[r2SCAN] YRh4B4 in P42/nmc: unit cell volume (18 atoms) = 209.0 Å³
[r2SCAN] Zr2TaC2 in C2/c: unit cell volume = 295.6 Å³, number of formula units Z = 4
[r²SCAN+rVV10] ZrSeS2 in P21/m: cell volume = 178.2 Å³, number of formula units Z = 2
[BEEF-vdW] Mg2ScWO6 in #12: unit cell volume (Z = 2) = 228.2 Å³
[r²SCAN+rVV10] AuTe2Br in #63: unit cell volume = 455.0 Å³, number of atoms in the cell = 16
[r2SCAN] titanium orthosilicate (TiSiO4) in #216: unit cell volume = 491.1 Å³, number of atoms in the cell = 24
[r²SCAN+D3(BJ)] PbP2O6F2 in #147: unit cell volume = 150.8 Å³, number of formula units Z = 1
[PET-MAD-S 1.6 (machine-learned potential)] AuAg in #129: unit cell volume (4 atoms) = 70.53 Å³, volume per atom = 17.63 Å³
[r2SCAN] Pd3P in Pnma: unit cell volume (Z = 4) = 234.6 Å³
[PBEsol] TiAuAl in #187: unit cell volume (Z = 1) = 48.66 Å³
[PBEsol] SnGeCS in #160: unit-cell volume (hexagonal axes) = 226.7 Å³, number of atoms in the cell = 12
[PBEsol] CsInZnSe2 in #67: volume of the unit cell = 653.6 Å³, number of atoms in the cell = 20